Calculations on BiSnO$_2$F (space group P2$_1$/m, monoclinic) with r²SCAN yield a phonon contribution to the Helmholtz free energy (T = 50 K) of 45 meV atom⁻¹, a phonon contribution to the Helmholtz free energy (T = 100 K) of 42 meV atom⁻¹, a phonon contribution to the Helmholtz free energy (T = 200 K) of 26 meV atom⁻¹, a phonon contribution to the Helmholtz free energy (T = 298 K) of 1 meV atom⁻¹, a phonon contribution to the Helmholtz free energy (T = 600 K) of -116 meV atom⁻¹ and a phonon contribution to the Helmholtz free energy (T = 1000 K) of -329 meV atom⁻¹.

With r²SCAN, we obtain for cubanite (CuFe2S3) (space group Pnma) a 1D u$_{rms}$(Cu) at 298 K of 0.120 angstrom, a 1D u$_{rms}$(Fe) at 298 K of 0.101 angstrom and a 1D u$_{rms}$(S) at 298 K of 0.101 angstrom.

With r2SCAN with spin–orbit coupling, we obtain for CsRbKSb (space group P-3m1) a valence-band spin splitting Δ$_v$ of 0.00 meV, a k-linear spin-splitting coefficient of the valence band of 0.00 eV Å, an energy separation of the spin-split conduction bands of 0.00 meV and a spin-splitting strength α in the conduction band of 0.00 eV Å.

Calculations on ZrRu in contact with InP(110) with r2SCAN with HSE06 band edges (remark: this method failed its lab check) yield an n-type Schottky barrier height of 0.33 eV and a p-type Schottky barrier height of 1.01 eV.

Calculations on P replacing O in amorphous O$_{0.6667}$Sn$_{0.3333}$ (⟨…⟩ over sites) with HSE06 (remark: this method failed its lab check; a learned potential made the glass; often metastable) yield a charge-state transition level (+/-) referenced to the VBM of 3.14 eV and a charge-state transition level (+/-) under the CBM of -0.83 eV.

With r²SCAN, we obtain for LaScTeO6 (space group P-31c) a K$_0$ of 134 GPa.

With r2SCAN+rVV10, we obtain for the P4/mbm Nb$_3$B$_2$(100)/Fm-3m BaF$_2$(110) interface (remark: this method failed a lab check: work of separation) a W$_{sep}$ of 1.11 J/m^2.

With r²SCAN, we obtain for Ca3Pd4In4 (space group Immm) an elastic constant C$_{44}$ of 12.9 GPa, an elastic constant C$_{55}$ of 16.4 GPa and an elastic constant C$_{66}$ of 48.5 GPa.

Calculations on Mn2NbV3O12 (space group P1) with r2SCAN+U yield a volume of 12 Å3/atom.

With r²SCAN, we obtain for Sc5FeZn4 (space group P4/mmm) a Néel temperature T$_N$ of 655 K, a MFA critical temperature T$_c$ of 1180 K and a Curie–Weiss temperature of 1180 K.

Calculations on Ag5(AsO4)F2 (space group Amm2) with r2SCAN with spin–orbit coupling (remark: The undoped crystal's own electrons and holes change the coefficient by 10 μV/K or more up to 10²⁰ per cm³ at 300 K, up to 10²⁰ at 600 K and up to 10²¹ at 900 K, and the second set's often at heavier doping and lower temperature too. Those values, of which some even have their sign reversed, hang on the gap, and on giving electrons and holes the same relaxation time. r2SCAN usually makes a gap too narrow. HSE06 gives these bands a gap of 1.15 eV) yield a conductivity-to-relaxation-time ratio (undoped, c direction, 300 K) of 0.74 ×10¹⁸ per Ω m s, a conductivity-to-relaxation-time ratio (undoped, c direction, 600 K) of 2.9 ×10¹⁸ per Ω m s and a conductivity-to-relaxation-time ratio (undoped, c direction, 900 K) of 5.8 ×10¹⁸ per Ω m s.

With rSCAN, we obtain for CsLiMgTe2 (space group I-4m2) a volume of 34 Å3/atom.

With r²SCAN, we obtain for Sr$_2$Ag$_2$In (space group P4/mbm, tetragonal) a resistivity–mean free path product along the worst axis of 18.5 ×10⁻¹⁶ Ω m².

Calculations on Li$_2$Zr$_2$CoIrSn$_2$ (space group P-4m2, tetragonal) with r²SCAN yield an E$_{hull}$ of 8 meV atom⁻¹, a cohesive energy (E$_{coh}$) of 4.76 eV atom⁻¹, a density of 8.81 g/cm3 and a SOC-corrected formation energy of -0.640 eV atom⁻¹.

Calculations on Cs$_2$Ni$_3$PdF$_{12}$ (space group R-3m, rhombohedral) with r2SCAN+U yield a minimum Pd–F interatomic distance of 1.93 angstrom, a minimum Ni–F interatomic distance of 1.96 angstrom and a minimum Cs–F interatomic distance of 3.03 angstrom.

With MACE-MPA-0 (machine-learned potential), we obtain for AgSn (space group P4/nmm, tetragonal) a formation energy from the elements of 0.0 eV atom⁻¹.

With r2SCAN+U, by a search for non-collinear orders, we obtain for bixbyite-type Fe$_2$O$_3$ a net moment μ$_{net}$ with unconstrained spin directions of 0.00 μB per formula unit.

With r2SCAN, for the best-conducting or the mean polarisation, we obtain for Zn$_2$GaAl$_3$ (space group Cmcm, orthorhombic) a lowest plasmon resonance energy (max-conductivity or avg. polarization) of 14.82 eV.

Calculations on LiZnRhF$_6$ (space group P4$_2$nm, tetragonal) with HSE06 yield a calculated electronic band gap of 4.3 eV.

With r²SCAN, we obtain for La$_2$Pt$_2$CuAuZn$_4$ (space group P-4m2, tetragonal) (+0.75% uniaxial deformation along [110]) a lattice parameter a of 4.169 angstrom, a length of lattice vector c of 11.17 angstrom, a density of 10.18 g/cm3, a mean nearest-neighbour distance of 2.681 angstrom, a minimum distance from Cu to its nearest neighbors of 2.542 angstrom and a longest Cu bond length in the first coordination shell of 2.542 angstrom.

With r2SCAN with spin–orbit coupling, we obtain for free holes in CuScTe$_2$ (space group C2/m, monoclinic) (remark: The undoped crystal's own electrons and holes change the coefficient by 10 μV/K or more up to 10¹⁸ per cm³ at 300 K, up to 10¹⁹ at 600 K and up to 10²⁰ at 900 K, and the second set's often at heavier doping and lower temperature too. Those values hang on the gap, and on giving electrons and holes the same relaxation time. r2SCAN usually makes a gap too narrow. HSE06 gives these bands a gap of 0.48 eV) a thermopower S with 1e+18 carriers/cm³ at 900 K of 51 uV/K, a thermopower S with 1e+19 carriers/cm³ at 900 K of 68 uV/K and a thermopower S with 1e+20 carriers/cm³ at 900 K of 138 uV/K.

Calculations on In(101)/PbWO$_4$(001) with r2SCAN+rVV10 with HSE06 band edges yield an n-type Schottky barrier height of 0.91 eV.

Calculations on rock-salt TiC with AM05 yield an isotropic shear modulus of 190 GPa, an orientation-averaged Young's modulus of 462 GPa, an orientation-averaged Poisson's ratio of 0.214, a C$_{11}$ of 562 GPa, a C$_{12}$ of 122 GPa and a C$_{13}$ of 122 GPa. As measured, it has a shear modulus of 188.51 GPa, a Young's modulus of 450 GPa (fibre), a Poisson's ratio of 0.19 (face centered cubic), a C11 of 500 GPa (NaCl structure) and a C12 of 113 GPa (cubic, single crystal, 298 K).

Calculations on SrTeSe$_3$ (space group Pnma, orthorhombic) with r2SCAN+rVV10 yield a formation energy from the elements of -1.0 eV atom⁻¹.